With DFT (r2SCAN), we obtain for monoclinic double perovskite Sr2YbNbO6 an energy above hull of 0.0 meV/atom, a cohesive energy of 6.20 eV/atom, a density of 6.45 g/cm³ and a formation energy with spin-orbit coupling of -3.308 eV/atom.
Calculations on BaLaMgNbO6 [F-43m] with DFT (r2SCAN) yield an energy above hull of 61 meV/atom, a cohesive energy of 6.37 eV/atom and a density of 6.24 g/cm³.
With r2SCAN+rVV10, we obtain for LiTlPuCl6 [P-31c] an energy above hull of 24 meV/atom, a cohesive energy of 3.66 eV/atom, a density of 4.22 g/cm³ and a formation energy with spin-orbit coupling of -1.923 eV/atom.
With r2SCAN+rVV10, we obtain for Zn4MnTe4Se [I-4] an energy above hull of 38 meV/atom, a cohesive energy of 2.87 eV/atom, a density of 5.48 g/cm³ and a formation energy with spin-orbit coupling of -0.567 eV/atom.
With r2SCAN+U, we obtain for LiBa3Pu2O9 [P1] an energy above hull of 40 meV/atom and a density of 7.49 g/cm³.
With DFT (r2SCAN), we obtain for Sr3Cu2Sc2O5S2 [I4/mmm] an energy above hull of 46 meV/atom, a cohesive energy of 5.61 eV/atom and a density of 4.83 g/cm³.
With r2SCAN+rVV10, we obtain for CuZn2AlTe4 [I-42m] an energy above hull of 0.0 meV/atom, a cohesive energy of 3.12 eV/atom, a density of 5.51 g/cm³ and a formation energy with spin-orbit coupling of -0.456 eV/atom.
Measurements on Th3P4 (I-43d) find a density of 8.506 g/cm³ (X-ray) and a formation enthalpy of -273 kcal/mol (single crystal, 298 K). Calculations on Th3P4 [I-43d] with DFT (r2SCAN) yield an energy above hull of 0.0 meV/atom, a cohesive energy of 6.11 eV/atom, a density of 8.34 g/cm³ and a formation energy with spin-orbit coupling of -1.631 eV/atom.
With r2SCAN+rVV10, we obtain for Cs3Ho2Br9 [R-3c] (remark: 4f levels left out) an energy above hull of 0.0 meV/atom and a density of 4.81 g/cm³.
As measured, Cr2Se3 (M (monoclinic, I2/m), C2/m) has a density of 5.8 g/cm³. As measured, Cr2Se3 (phase not stated) has a cohesive energy of 3.47 eV per atom (heats of formation). With DFT (r2SCAN), we obtain for Cr2Se3 [R-3c] an energy above hull of 17 meV/atom, a cohesive energy of 3.73 eV/atom and a density of 5.65 g/cm³.
With DFT (r2SCAN), we obtain for KH3P2O6 [P21/c] an energy above hull of 50 meV/atom, a cohesive energy of 4.44 eV/atom and a density of 2.18 g/cm³.
With DFT (r2SCAN), we obtain for CaAgAsO4 [Cmcm] an energy above hull of 0.0 meV/atom, a cohesive energy of 4.58 eV/atom and a density of 4.91 g/cm³.
With r2SCAN+U, we obtain for Fr2RbV3F12 [R-3] an energy above hull of 0.0 meV/atom, a density of 4.81 g/cm³ and a formation energy with spin-orbit coupling of -3.208 eV/atom.
Calculations on C5H3AgO3 [P2_1/c] with r2SCAN+rVV10 yield an energy above hull of 294 meV/atom, a cohesive energy of 5.14 eV/atom and a density of 2.95 g/cm³.
With DFT (r2SCAN), we obtain for TlV2S4 [Imm2] an energy above hull of 31 meV/atom, a cohesive energy of 4.31 eV/atom, a density of 4.91 g/cm³ and a formation energy with spin-orbit coupling of -0.973 eV/atom.
With r2SCAN+rVV10, we obtain for C16H12Br2CuN2O2 [P-1] an energy above hull of 308 meV/atom, a cohesive energy of 5.04 eV/atom and a density of 2.19 g/cm³.